Computed values

## SrLa$_{15}$Ni$_8$O$_{32}$ (P1)
r2SCAN+U results
cell volume (Z = 1): 758.8 Å³

## Hf5ZrO6 (P-6)
HISS results
cell volume: 148.8 Å³
number of formula units Z: 1

## La2FeAlO6 (P4/mmm)
PBE results
cell volume: 115.0 Å³
number of formula units Z: 1
volume per atom: 11.50 Å³

## SrB$_{12}$Si (P4/mmm)
PBEsol results
cell volume: 142.5 Å³
number of formula units Z: 1
volume per atom: 10.18 Å³

## MgTa2O5 (C2/m)
r2SCAN results
cell volume (16 atoms): 165.9 Å³
volume per atom: 10.37 Å³

## SrMg$_2$Se$_3$ (Immm)
r2SCAN results
cell volume: 289.2 Å³
number of formula units Z: 2

## Hf$_4$InSnN$_2$ (P$\bar{6}$m2)
HSE06 results
cell volume (8 atoms): 133.4 Å³
volume per atom: 16.67 Å³

## disodium peroxide (P6$_3$/mmc)
SevenNet-0 (machine-learned potential) results
cell volume: 102.9 Å³
number of atoms in the cell: 8

## Sr$_2$Sc$_2$O$_5$ (P2$_1$/c)
r2SCAN results
cell volume (Z = 8): 1014 Å³
volume per atom: 14.09 Å³

## Zr$_2$Ge$_2$SbTe (P2$_1$/m)
r2SCAN results
cell volume (Z = 2): 257.9 Å³

## Sr2Si3 (P21/m)
r2SCAN results
cell volume (Z = 2): 250.5 Å³

## TiRuRhIn (R$\bar{3}$m)
r2SCAN results
cell volume (hexagonal axes, 24 atoms): 368.6 Å³

## Mg$_4$Cu$_3$Ga (P4/mmm)
HSE06 results
cell volume: 132.9 Å³
number of formula units Z: 1

## CaSn$_2$S$_3$ (P$\bar{3}$m1)
OFR2 results
cell volume: 142.5 Å³
number of formula units Z: 1

## Cs$_2$LiAlF$_6$ (P$\bar{3}$m1)
TM results
cell volume: 159.0 Å³
number of formula units Z: 1

## Ba6Zn2AgIn3 (Immm)
r2SCAN results
cell volume (24 atoms): 879.6 Å³